Al2B3 (R-3m) | DFT-r2SCAN | r2SCAN Fermi-surface spread of the superconducting gap Δk, including any spin-orbit correction 80 % | clean-limit London penetration depth (r2SCAN, with any spin-orbit correction) 32 nm | clean-limit coherence length (r2SCAN, with any SOC correction) 450 nm | r2SCAN λ⟨ω²⟩ with spin-orbit correction where applied 1277 meV² | r2SCAN logarithmically averaged phonon energy ħω_log, with the spin-orbit coupling correction if any 36.7 meV
MoRu₃ (P6₃/mmc) | DFT-r2SCAN | r2SCAN Fermi-surface spread of the superconducting gap Δk, including any spin-orbit correction 44 % | clean-limit London penetration depth 43 nm | clean-limit coherence length (r2SCAN, with any SOC correction) 42 nm | r2SCAN λ⟨ω²⟩ with spin-orbit correction where applied 349 meV² | r2SCAN logarithmically averaged phonon energy ħω_log, with the spin-orbit coupling correction if any 20.3 meV